K16CoMo7O32 (space group Pm) by r2SCAN+U -> cell volume (56 atoms) 1003 Å³
B2 RbBr by PET-OMat-S+D3(BJ) (machine-learned potential) -> volume of the conventional unit cell 69.43 Å³, number of formula units Z 1
Li2CdZnSb2 (space group R3m) by PET-MAD-S 1.6 (machine-learned potential) -> unit cell volume (hexagonal axes, 18 atoms) 413.4 Å³
Ge2SeS (space group P21/m) by r2SCAN+D4 -> conventional cell volume 361.9 Å³, number of formula units Z 4
Hf2Co3Si4 (space group Cmce) by r2SCAN -> volume of the unit cell 469.1 Å³, number of atoms in the cell 36
Tl2CuZnScTe4 (space group R3m) by r2SCAN -> unit-cell volume (hexagonal axes, Z = 3) 810.3 Å³, volume per atom 30.01 Å³
orthorhombic PbCl2 by SevenNet-l3i5 (machine-learned potential) -> cell volume (Z = 4) 338.8 Å³, volume per atom 28.23 Å³
cubic TiS2 (space group Fd-3m) by PET-OMAD-S (machine-learned potential) -> cell volume V 885.8 Å³, number of formula units Z 16